Computed values

SrRh₂Se₆ (P3̄1m)
functional: WC
DOS near EF (about ±0.2 eV): 0.423 states/eV per atom

2D heterostructure HfNCl/In2Se3-tet
functional: r2SCAN+rVV10 with HSE06 band edges
conduction band discontinuity ΔEc (positive if higher in HfNCl): -0.122 eV

Ba₃InS₄Cl (I4/mcm)
functional: r2SCAN+rVV10
frequency of the highest phonon mode: 379 cm⁻¹
highest zone-centre LO frequency: 379 cm⁻¹
average phonon frequency: 148 cm⁻¹
θD (from mean phonon frequency): 283 K
maximum phonon gap width Δω_max: 119 cm⁻¹
zero-point energy correction: 27.4 meV per atom

ZnIn₂SnO₆ (R3)
functional: r2SCAN+rVV10
cell volume per atom: 12 Å3/atom

Pd2AgCuIn (R3m), (11-20) surface, 8.7 Å film
functional: r2SCAN meta-GGA
minimum interatomic distance: 2.445 Å

brownmillerite Sr₂MnAlO₅
functional: r2SCAN+U
CBM effective mass: 0.62 m₀

Lu2ZrO5 (Cmcm), F on O's site, site 8f at 0 0.05 0.62
functional: r2SCAN with HSE06 band edges
PL band width W(300 K) for hole capture by the 0 state: 0.69 eV

Al₃O₃N (R3̄m)
functional: r2SCAN+rVV10
D_calc: 3.75 g cm⁻³
energy relative to the most stable decomposition products: 58 meV per atom
cohesive energy Ec: 6.34 eV per atom
observed: Al3O3N (cubic, Fd-3m): density 3.78 g/cm³ (calculated from lattice parameter)

KW₆O₁₄(PO₄)₂ (Pm)
functional: r2SCAN+U
cell volume per atom: 14 Å3/atom

Mn₃Ir (Pm3̄n)
functional: DFT (PBEsol)
remark: not the ground state; without LO-TO splitting
ω_max(Γ): 309 cm⁻¹

tetragonal BaTe₂(112)/cubic GaAs(110)
functional: r2SCAN+rVV10
work per unit area to separate the interface into two free surfaces: 0.646 J m⁻²
closest atomic contact across the interface: 2.67 Å
interface dipole barrier: -0.910 eV

EuIrGe₃ (I4mm)
functional: r2SCANh
second-order elastic constant C33: 182 GPa
second-order elastic constant C44: 46.8 GPa
second-order elastic constant C66: 48.7 GPa

RbHSeO₄ (rubidium hydrogen selenate) (P1)
functional: r2SCAN meta-GGA
C45: -0.2 GPa
C46: 1.4 GPa
C56: 0.0 GPa

Ag₂NiVS₄ (P4̄2m)
functional: r2SCAN meta-GGA
energy above the ground-state hull: 26 meV per atom
cohesive energy Ec: 3.91 eV per atom
D_calc: 3.97 g cm⁻³

BaRuSn₄ (I4/mcm)
functional: r2SCAN meta-GGA
Im ε_inter at ħω = 3 eV: 17
Im ε_inter at ħω = 5 eV: 8.6

FrRb₂Br₃(101̄0) surface (P3̄m1), thickness t = 12.8 Å
functional: r2SCAN meta-GGA
surface EA: 1.5 eV